Calculated properties

When AlCaLiF6 (P-31c) is measured, the Young's modulus is 96 GPa. With AM05, we obtain for colquiriite AlCaLiF₆ an isotropic shear modulus of 36.5 GPa, an isotropic Young's modulus of 92.6 GPa, an isotropic Poisson's ratio of 0.268, an elastic constant C11 of 112 GPa, an elastic constant C12 of 38.6 GPa and an elastic constant C13 of 48.2 GPa.

Calculations on the (112) surface of InPd₆Mn [P4/mmm] (top layer InPd6Mn, then InPd6Mn) with r2SCAN yield a surface energy of 1.4 J/m2.

With r2SCAN, we obtain for SnCo₂Y₂GeC [Cm] a states at Fermi level with spin-orbit coupling of 0.46 per eV per atom.

Calculations on the (010) surface of MgY₂ [Cmcm] (top layer Mg, then Y) with r2SCAN yield an outer atoms move out from slab middle (Mg) of 0.07 Å.